First-principles data

Nb$_{2}$MoAl (P4$_{2}$/mmc, No. 131) by DFT-r2SCAN → volume of the unit cell 132.7 Å³, number of atoms in the cell 8, volume per atom 16.59 Å³
NiCu (C2/m) by PET-OMat-S (machine-learned potential) → volume of the unit cell 89.67 Å³, number of formula units Z 4, volume per atom 11.21 Å³
KAlSiO$_{4}$ (R$\bar{3}$m, No. 166) by r²SCAN+rVV10 → volume of the unit cell (hexagonal axes, Z = 6) 614.9 Å³, volume per atom 14.64 Å³
NaCaScF$_{6}$ (P4$_{2}$nm, No. 102) by DFT-r2SCAN → volume of the unit cell (18 atoms) 259.4 Å³
CoRuAs$_{4}$ (C2/m, No. 12) by DFT-r2SCAN → volume of the unit cell 386.4 Å³, number of atoms in the cell 24
TiTaMoRu3 (P3m1) by SOGGA → volume of the unit cell (6 atoms) 87.85 Å³
MgZrIrAl (F$\bar{4}$3m, No. 216) by DFT-r2SCAN → volume of the unit cell (Z = 4) 264.2 Å³
SiTeO$_{5}$ (P2$_{1}$, No. 4) by r²SCAN+rVV10 → volume of the unit cell 831.6 Å³, number of atoms in the cell 70, volume per atom 11.88 Å³